First-principles data

SrCu3O4 in Cmmm was studied in MACE-MPA-0 (machine-learned potential), where its cell volume (16 atoms) equals 221.5 Å³. C8H6Br4 in P-1 was studied in r²SCAN+D3(BJ), where its cell volume (Z = 1) equals 262.6 Å³ and its volume per atom equals 14.59 Å³. Within EAM (force field), Zr2Ag in I4/mmm (remark: doubtful: it relaxed to a cell whose proportions differ from the given one's by over 8%) is found to have a cell volume V (6 atoms) of 128.4 Å³. Within r2SCAN meta-GGA, AuY3 in Cmcm is found to have a unit-cell volume of 462.6 Å³, a number of atoms in the cell of 16 and a volume per atom of 28.91 Å³. Cs2GeTe3 in C2/m was studied in r²SCAN+rVV10, where its unit cell volume (Z = 4) equals 1056 Å³. Within r²SCAN+rVV10, Sn4CaSe5 in I4/m is found to have a unit cell volume (Z = 2) of 536.8 Å³. VLu2AsO8 in I-4m2 was studied in DFT-LDA, where its volume of the unit cell equals 293.9 Å³ and its number of atoms in the cell equals 24. MgPbSeTe in R3m was studied in AM05, where its unit cell volume (hexagonal axes) equals 332.5 Å³ and its number of atoms in the cell equals 12. Within DFT-LDA, PdPt3Si4 in Pm is found to have a volume of the conventional unit cell of 117.2 Å³ and a number of atoms in the cell of 8. Within r2SCAN meta-GGA, Ti4Zr3N8 in R-3m is found to have a unit cell volume (hexagonal axes) of 499.1 Å³ and a number of formula units Z of 3. Fe10NbY in Pmmm was studied in r2SCAN meta-GGA, where its volume of the conventional unit cell equals 168.4 Å³, its number of atoms in the cell equals 12 and its volume per atom equals 14.03 Å³. Within HISS, Al6WNbNi4 in C2/m is found to have a cell volume V of 316.7 Å³, a number of formula units Z of 2 and a volume per atom of 13.19 Å³. tantalum tetratelluride (TaTe4) in P4/mcc was studied in r2SCAN meta-GGA, where its conventional cell volume equals 303.8 Å³ and its number of atoms in the cell equals 10. Within DFT (PBE), Al2Ga3P5 in I-4m2 is found to have a cell volume V (20 atoms) of 417.1 Å³. Within DFT (PBE), Pd2DySb in P6_3/mmc is found to have a unit cell volume (Z = 2) of 164.1 Å³. Within DFT (PBEsol), WCaPb2O6 in Fm-3m is found to have a volume of the unit cell of 566.2 Å³ and a number of formula units Z of 4. chalcopyrite BeSiAs2 in I-42d was studied in DFT (PBEsol), where its unit cell volume (16 atoms) equals 302.1 Å³. Within DFT (PBEsol), wurtzite GaP in P63mc is found to have a unit cell volume (Z = 2) of 80.25 Å³. Within r2SCAN meta-GGA, HgTiTeO6 in P-31c is found to have a volume of the conventional unit cell (Z = 2) of 229.1 Å³ and a volume per atom of 12.73 Å³. Within MACE-MPA-0 (machine-learned potential), RhTa3 in Pm-3n is found to have a unit-cell volume (8 atoms) of 135.5 Å³. Within PET-MAD-S 1.6 (machine-learned potential), PdHf in P4/nmm is found to have a volume of the conventional unit cell of 73.19 Å³ and a number of formula units Z of 2. Within r²SCAN+rVV10, PtNa2Se2 in Immm is found to have a unit cell volume (Z = 2) of 220.0 Å³. Within revPBE, W2BiEuO9 in Pnma is found to have a cell volume V of 783.6 Å³ and a number of atoms in the cell of 52. GeSiC2 in P-6m2 was studied in r²SCAN+rVV10, where its unit cell volume equals 60.05 Å³, its number of formula units Z equals 1 and its volume per atom equals 15.01 Å³.